DFT results

Y3IrO6 (R-3), O vacancy, site 18f at 0.04 0.21 0.4 by HSE06 hybrid DFT => E(1+/0) - E_VBM 0.86 eV, E_CBM - E(1+/0) 2.99 eV
podlesnoite (BaCa2(CO3)2F2), F_{O}, Wyckoff position 16h (0.2, 0.16, 0.13) by r2SCAN with HSE06 band edges => ZPL position for hole capture by a center of charge -1 3.41 eV, classical activation energy for non-radiative capture of a hole by the defect with charge -1 0.09 eV
MgMn2F6 (P42/mnm) by r2SCAN+U => separation of the two highest valence bands in the VBM spin channel 0.00 eV
C4H5BrN2O (P-1), at 2 GPa by HSE06+D3(BJ) => calculated electronic band gap 4.87 eV
Bi3(Se2O5)(SeO3)3F (P21) by r2SCAN meta-GGA => energy separation ΔE to the next valence band 0.00 eV
Ca4GeN4(-1 1 3) surface (P-1), terminated by CaN over Ca3GeN3 by r2SCAN meta-GGA => filled surface-state level above Ev 0.51 eV, energy of the lowest unoccupied surface state below the CBM 0.60 eV, half the trace of the surface stress tensor (tensile positive) 1.3 N/m
W6B3C (Amm2) by DFT (PBEsol) => formation energy from the elements -0.11 eV atom⁻¹
Ta3Nb3Ir2 (Pmm2) by r2SCAN meta-GGA => formation energy from the elements -0.52 eV atom⁻¹
MgCu3 (Pm-3m) by r2SCAN meta-GGA => nearest-neighbour Mg–Cu distance 2.63 angstrom
τ-Co23B6, temperature: 300 K by r2SCAN meta-GGA => median mean free path of heat carriers 30 nm, median group velocity of heat-carrying phonons 3.0 km s⁻¹, median relaxation time τ of the heat carriers 11 ps
Mg3Cu2Zn2P4 (P-3m1), p-type conduction by HSE06 + spin-orbit coupling => thermoelectric power (TEP) at 900 K with doping of 1e+18 per cubic centimetre -5 μV K⁻¹, thermoelectric power (TEP) at 900 K with doping of 1e+19 per cubic centimetre 17 μV K⁻¹, thermoelectric power (TEP) at 900 K with doping of 1e+20 per cubic centimetre 127 μV K⁻¹
double perovskite La2MgPtO6 by r2SCAN + spin-orbit coupling => band gap Eg including spin-orbit coupling (r2SCAN) 2.51 eV